Calculated properties

Au$_{4}$GaSn$_{5}$ [Immm] was studied in r2SCAN, where its electric field gradient V$_{zz}$ at Ga equals 16.3 ×10²¹ V/m², its EFG asymmetry parameter η at the Ga site equals 0.57, its magnitude of the Ga quadrupole coupling constant equals 67.3 MHz and its max. NQR freq. (Ga) equals 35.4 MHz.
Within r2SCAN, Ti$_{2}$Nb$_{3}$Al$_{3}$ [Pmmm] is found to have an energy width ΔE of the hyperbolic window of 0.00 eV and a mean imaginary dielectric constant ε₂ due to interband transitions at wavelengths of 800 to 2500 nm of 55.
Within HSE06, interstitial Zr in ordered Hf$_{0.75}$Zr$_{0.25}$O$_{2}$ [I$\bar{4}$2m] (remark: further charges may be stable) is found to have a trap level E$_{t}$ − E$_{v}$ (1+/0) of 4.57 eV and a trap depth E$_{c}$ − E$_{t}$ (1+/0) of 1.61 eV.
Within r2SCAN, with independent particles, Y$_{4}$Pd$_{2}$InGe$_{4}$ [C2/m] (gap: HSE06) is found to have a film thickness required to reach an optical density of 3 at 193 nm of 55 nm, a film refractive index at 193 nm of 1.52 and a 193 nm k value of the film of 1.97.